Simulation summary

Crystal	Space group	Case	Theory	Remark	Result	lab value
CsGdSe2O8	P-3	-	HSE06	-	theoretical direct band gap 6.19 eV	-
PbAgTlF6	P4_2nm	-	r²SCAN	-	E_above_hull 57 meV atom⁻¹; cohesive energy 3.43 eV/atom; ρ_calc 6.55 g cm⁻³; formation energy per atom including spin-orbit coupling -1.923 eV/atom	-
InAsS3	Cmc21	In on As's site	r2SCAN+rVV10 with HSE06 band edges	further charges may be stable; Its formation energy is below zero at every Fermi level, so either the crystal takes up this defect in bulk, or a competing phase that would limit it isn't listed	(0/−2) transition level above the valence band 1.06 eV; (0/−2) transition level below the conduction band 0.43 eV	-
orthorhombic Cu2GeSe3	-	-	r²SCAN	-	ρ_calc 5.60 g cm⁻³; signed distance to the hull of all other phases (positive above) 12 meV atom⁻¹; cohesive energy 3.50 eV/atom; total DOS at the Fermi energy 0.12 per eV per atom	density = 5.65 g/cm³
In4Ag7Mg	P-1	-	r²SCAN	-	plasma frequency ωp 5.24 eV; RMS Fermi velocity 9.50 ×10⁵ m/s; resistivity–mean free path product (ρλ) 18.4 ×10⁻¹⁶ Ω m²; lowest plasma frequency ωp 4.91 eV; ωp,max 5.79 eV; product of resistivity and electron mean free path along the most favourable axis 15.6 ×10⁻¹⁶ Ω m²	-
CsDy2Cu3S5	Cmcm	-	r2SCAN shifted to the HSE06 gap	4f levels left out	theoretical absorption onset relative to the band gap 0.33 eV; photon energy at which the direct absorption coefficient reaches 10 μm⁻¹ 3.05 eV; direct-transition absorption coefficient α(589 nm) 0.00 per μm; ideal solar cell efficiency for a 0.5 μm thick absorber with direct absorption only 8.6 %	-
Sc4C2BiP	P-6m2	-	r²SCAN	-	interband imaginary permittivity ε″ at 0.5 eV 24; interband imaginary permittivity ε″ at 0.75 eV 17; interband imaginary permittivity ε″ at 1 eV 12; interband imaginary permittivity ε″ at 1.25 eV 7.5; interband imaginary permittivity ε″ at 1.5 eV 7.1; interband imaginary permittivity ε″ at 2 eV 12	-
H2TeCl6	C2/c	-	r2SCAN+rVV10	-	E_above_hull 21 meV atom⁻¹; cohesive energy 2.38 eV/atom; ρ_calc 2.59 g cm⁻³; formation energy per atom including spin-orbit coupling -0.700 eV/atom	-
Rh5Ti	Cmmm	-	r²SCAN	-	C44 174 GPa; C55 180 GPa; C66 175 GPa	-
RhLaGe2	Cmcm	-	r²SCAN	-	C44 49.0 GPa; C55 27.3 GPa; C66 49.1 GPa	-
Mo5Nb6Ge	Immm	-	r²SCAN	-	DOS at the Fermi level 0.54 per eV per atom	-
Ti4O3N	Pm-3m	-	r²SCAN	-	plasma frequency ωp 6.43 eV; RMS Fermi velocity 5.15 ×10⁵ m/s; resistivity–mean free path product (ρλ) 6.30 ×10⁻¹⁶ Ω m²; current spin polarisation P -1 %	-